Computed values

Task: estimate the r²SCAN result for CaLa3Fe4C4 (I4mm).
Answer: ΔHf -0.07 eV per atom

Q: What does r²SCAN+rVV10 give for Mg(H2SO4)2(HSO4)2 (P2_1/c)?
A: The average self-force constant of Mg is 157 N/m, the average self-force constant of H is 198 N/m, the average self-force constant of S is 1306 N/m and the average self-force constant of O is 437 N/m.

Q: What does HSE give for α-AlAsO4?
A: The theoretical band gap Eg is 6.28 eV.

Q: What does r²SCAN give for Li2MnPoO6 (Pnn2)?
A: The Mn 3d orbital occupancy per atom is 4.8, the centre of gravity of the occupied Mn 3d states with respect to the top of the valence band is -2.90 eV, the Po 6p orbital occupancy per atom is 1.3, the centre of gravity of the occupied Po 6p states with respect to the top of the valence band is -4.83 eV, the O 2p orbital occupancy per atom is 5.0 and the centre of gravity of the occupied O 2p states with respect to the top of the valence band is -2.29 eV.

Q: What does r²SCAN+SOC give for the (010) surface plane of TiWB2 (Pmc2_1) (4.5 Å thick layer)?
A: The specific surface energy is 3.98 J/m².

Task: estimate the r²SCAN result for AsTeS2 (P1) (remark: signs depend on the cell's orientation).
Answer: d22 (SHG) -60.8 pm/V, d33 (SHG) -27.8 pm/V, d32 (SHG) -27.4 pm/V, d23 (SHG) 13.4 pm/V, d13 (SHG) -13.1 pm/V and d11 (SHG) -11.5 pm/V

Task: estimate the r²SCAN result for Bi2Cu5B4O14 (P-1).
Answer: B 2p orbital occupancy per atom 1.1, centre of gravity of the occupied B 2p states with respect to the top of the valence band -5.78 eV, O 2p orbital occupancy per atom 5.0 and centre of gravity of the occupied O 2p states with respect to the top of the valence band -4.05 eV

Task: estimate the r²SCAN+D3(BJ) result for Zr3SeS (Cmcm).
Answer: ΔHf -1.36 eV per atom

Q: What does r²SCAN give for Au3CuIn (Pmmn)?
A: The ΔHf is -0.09 eV per atom.

Task: estimate the r²SCAN+rVV10 result for 413 MAX phase AlTi4N3(0001) on top of rutile ruthenium dioxide (100).
Answer: ideal work of separation 5.89 J/m², shortest distance across the interface 1.86 Å and work function difference (AlTi4N3 minus RuO2) -0.90 eV

Task: estimate the HSE result for Zn(N3)2 (P21/c).
Answer: theoretical minimum direct energy gap 5.29 eV and theoretical SOC-corrected band gap 4.91 eV

Task: estimate the r²SCAN with HSE06 band edges result for the point defect S_{F} in rutile MgF2 (optimal growth conditions for forming the defect) (remark: further charges may be stable).
Answer: formation energy in the +3 charge state with the Fermi level at the valence band maximum -4.96 eV, formation energy in the +1 charge state with the Fermi level at the valence band maximum 0.33 eV, formation energy in the 0 charge state with the Fermi level at the valence band maximum 3.16 eV and formation energy in the -1 charge state with the Fermi level at the valence band maximum 8.86 eV

Task: estimate the r²SCAN with HSE06 band edges result for the point defect F_{O} in Y2Mo3O12 (P-42_1m) (8f (0.04, 0.81, 0.1), growth conditions giving the lowest defect formation energy).
Answer: formation energy in the +1 charge state with the Fermi level at the valence band maximum -2.10 eV, formation energy in the 0 charge state with the Fermi level at the valence band maximum 2.09 eV and formation energy in the -1 charge state with the Fermi level at the valence band maximum 7.86 eV

Q: What does r²SCAN give for Ca2Rh3Si (R-3m)?
A: The real dielectric function ε1(633 nm) is -2.5 and the imaginary part of the dielectric function at 633 nm is 25.

Q: What does r²SCAN+rVV10 give for amorphous silicon aluminum lanthanum oxide (Al/(Si+Al+La) = 0.33, La/(Si+Al+La) = 0.3) (remark: a learned potential made the glass)?
A: The mass per unit volume is 3.97 g cm⁻³.

Task: estimate the r²SCAN result for TbNiB4 (I4/mmm).
Answer: color coordinate L* 74, redness (a*) 0.00, yellowness (b*) 6 and metric chroma C*ab 6

Task: estimate the r²SCAN + SOC result for Cu2O (P2_1/m) (remark: The undoped crystal's own electrons and holes change the coefficient by 10 μV/K or more up to 10²⁰ per cm³ at 300 K, up to 10²⁰ at 600 K and up to 10²¹ at 900 K, and the second set's often at heavier doping and lower temperature too. Those values, of which some even have their sign reversed, hang on the overlap, and on giving electrons and holes the same relaxation time. r2SCAN can close a real gap. HSE06 gives these bands a gap of 0.35 eV).
Answer: Seebeck coefficient along the maximum-conductivity direction at zero doping and T = 300 K -21 uV/K, Seebeck coefficient along the maximum-conductivity direction at zero doping and T = 600 K -34 uV/K, Seebeck coefficient along the maximum-conductivity direction at zero doping and T = 900 K -35 uV/K, Seebeck coeff. (intrinsic, 2nd most conductive direction, 300 K) 21 uV/K, Seebeck coeff. (intrinsic, 2nd most conductive direction, 600 K) 14 uV/K and Seebeck coeff. (intrinsic, 2nd most conductive direction, 900 K) 0 uV/K

Task: estimate the r²SCAN+U+rVV10 result for Na4LiVI8 (Cmmm).
Answer: absolute value of eQV_zz/h at the lithium nucleus 0.060 MHz, highest Li NQR frequency 0.031 MHz, zz component of the V electric-field-gradient tensor in its principal axis system -8.26 ×10²¹ V/m², vanadium electric field gradient (EFG) asymmetry parameter 0.02, absolute value of eQV_zz/h at the vanadium nucleus 10.4 MHz and highest V NQR frequency 2.23 MHz

Q: What does RPBE give for the (130) surface plane of YAlSi (Cmcm)?
A: The H adsorption energy (RPBE) is -0.11 eV.

Q: What does r²SCAN give for Zr4FePt (I422)?
A: The zz component of the Zr electric-field-gradient tensor in its principal axis system is -7.84 ×10²¹ V/m², the zirconium electric field gradient (EFG) asymmetry parameter is 0.76, the absolute value of eQV_zz/h at the zirconium nucleus is 33.4 MHz, the highest Zr NQR frequency is 9.18 MHz and the iron electric field gradient (EFG) asymmetry parameter is 0.00.

Q: What does r²SCAN give for the (110) surface of rock-salt YP (Fm-3m) (ending in half a plane of YP over YP)?
A: The specific surface energy is 1.27 J/m².

Q: What does r²SCAN give for LuNiO3 (P21/c)?
A: The magnetic moment is 0.20 μB per atom.

Task: estimate the HSE06 + SOC result for valence-band holes in marcasite-type FeP2.
Answer: peak τ-scaled power factor σS²/τ at room temperature under the constraint abs(S) ≥ 100 μV K⁻¹ 27 ×10¹⁰ W/(m K² s)

Q: What does r²SCAN shifted to the HSE06 gap give for Na4Pm3PuS8 (R-3m) (remark: 4f levels left out)?
A: The theoretical absorption edge offset above Eg is 0.29 eV, the direct optical absorption onset E_onset at 10 μm⁻¹ is 3.98 eV, the α_dir(589 nm) is 0.00 per μm and the ideal PCE at 0.5 μm absorber thickness (direct transitions only) is 9.8 %.